DFT results

r2SCAN+U run on Rb2Co(H2P2O7)2·2H2O (P-1, #2) finished: C44 = 11.1 GPa, C55 = 7.2 GPa, C66 = 8.7 GPa, C14 = 0.0 GPa, C15 = 2.5 GPa, C16 = 6.9 GPa
DFT-r2SCAN run on GaZnAu2Cu (P21/m, #11) finished: 400–700 nm absorption cross section per volume of a sphere in water in the small-particle limit = 14 μm²/μm³, 700–1350 nm absorption cross section per volume of a sphere in water in the small-particle limit = 2.8 μm²/μm³
DFT-r2SCAN run on AlInSc6 (P4/mmm, #123) finished: logarithmic derivative of the magnetic moment with respect to volume = 0.37, bulk modulus of elasticity = 65.6 GPa
DFT-PBEsol run on GaAgAuSc (F-43m, #216) finished: enthalpy of formation = -0.5 eV/atom
GW (G0W0 from r2SCAN) run on GaGeAsSe (P63mc, #186), start: r²SCAN finished: computed band gap = 1.4 eV
DFT-r2SCAN run on Ca3Mg7Zn2 (R-3m) finished: ε′(633 nm) = -14, optical dielectric constant (imaginary part, 633 nm) = 9.3
HSE06 + spin-orbit coupling run on SrGeV2O8 (C2/c, #15), electrons finished: Seebeck coefficient S at T = 900 K and doping concentration 1e+18 cm⁻³ = -802 μV/K, Seebeck coefficient S at T = 900 K and doping concentration 1e+19 cm⁻³ = -603 μV/K, Seebeck coefficient S at T = 900 K and doping concentration 1e+20 cm⁻³ = -404 μV/K, Seebeck coefficient S at T = 900 K and doping concentration 1e+21 cm⁻³ = -202 μV/K
r2SCAN+U run on WScCa2O6 (P21/c, #14), (10-1) facet, outermost layer O, subsurface O and O finished: computed electronic band gap of the surface = 1.04 eV
DFT-PBEsol run on NiLaO4 (P-1, #2), -1% uniaxial strain parallel to [001] finished: V/N = 13 A^3/atom
MACE-MPA-0 (machine-learned potential) run on AlAuNi2 (F-43m, #216) finished: enthalpy of formation = -0.3 eV/atom
r2SCAN with HSE06 band edges run on TiFeRuSi (F-43m), Si vacancy, in the growth that favours it most (remark: further charges may be stable) finished: formation energy with the Fermi level at midgap = 2.85 eV
DFT-r2SCAN run on PtCaSi (P213, #198) finished: density = 6.85 g/cc, energy relative to the most stable decomposition products = -34 meV atom⁻¹, atomisation energy per atom = 5.22 eV/atom, DOS at the Fermi level = 0.18 per eV per atom
DFT-r2SCAN run on In3RhSc4 (P4/mmm, #123) finished: electric field gradient V_zz at Rh = 2.92 ×10²¹ V/m², asymmetry parameter of the electric field gradient at Rh = 0.00
vdW-DF2 run on half-Heusler SnPdHf (F-43m, #216) finished: enthalpy of formation = -0.5 eV/atom
r2SCAN+U run on FeMg3Si2O8 (P21/c, #14) finished: bulk/shear modulus ratio = 1.76, longitudinal sound velocity = 8.15 km s⁻¹, transverse acoustic velocity = 4.63 km s⁻¹, average sound velocity = 5.15 km s⁻¹, T_Debye = 700 K, minimum lattice thermal conductivity = 2.0 W/(m·K)
DFT-r2SCAN run on Al2PdSc (Cmcm, #63) finished: ε″ (interband, 0.5 eV) = 39, ε″ (interband, 0.75 eV) = 28, ε″ (interband, 1 eV) = 30, ε″ (interband, 1.25 eV) = 34, ε″ (interband, 1.5 eV) = 26, ε″ (interband, 2 eV) = 18